## Sr3Zn2Ga9 (Immm, orthorhombic)
r2SCAN meta-GGA results
width of hyperbolic range: 0.00 eV
mean interband ε2 from 800 to 2500 nm: 43

## BaCa2Pt (Cmcm)
r2SCAN meta-GGA results
width of hyperbolic range: 0.00 eV
mean interband ε2 from 800 to 2500 nm: 29

## Ta6W5Al (Immm, orthorhombic)
r2SCAN meta-GGA results
width of hyperbolic range: 0.00 eV
mean interband ε2 from 800 to 2500 nm: 44

## Sr2IrPt3Sb4 (P-4m2, tetragonal)
r2SCAN meta-GGA results
width of hyperbolic range: 0.00 eV
mean interband ε2 from 800 to 2500 nm: 28

## Sc2Hf2Ag (I4/mmm, tetragonal)
r2SCAN meta-GGA results
width of hyperbolic range: 0.00 eV
mean interband ε2 from 800 to 2500 nm: 43

## La3Ag4Sn2 (C2/m, monoclinic)
r2SCAN meta-GGA results
width of hyperbolic range: 0.00 eV
mean interband ε2 from 800 to 2500 nm: 29

## La2Ag3ZnAl4 (P-4m2, tetragonal)
r2SCAN meta-GGA results
width of hyperbolic range: 0.00 eV
mean interband ε2 from 800 to 2500 nm: 28

## NbWMo (C2/m, monoclinic)
r2SCAN meta-GGA results
width of hyperbolic range: 0.00 eV
mean interband ε2 from 800 to 2500 nm: 35

## TiTa2Si2 (P4/mbm, tetragonal)
r2SCAN meta-GGA results
width of hyperbolic range: 0.00 eV
mean interband ε2 from 800 to 2500 nm: 43

## Sc4GaSiC2 (P-6m2)
r2SCAN meta-GGA results
width of hyperbolic range: 0.57 eV
mean interband ε2 from 800 to 2500 nm: 15

## SrIn4Ga2 (Cmmm, orthorhombic)
r2SCAN meta-GGA results
width of hyperbolic range: 0.00 eV
mean interband ε2 from 800 to 2500 nm: 60

## YPd2Ga3 (Cmcm, orthorhombic)
r2SCAN meta-GGA results
width of hyperbolic range: 0.00 eV
mean interband ε2 from 800 to 2500 nm: 35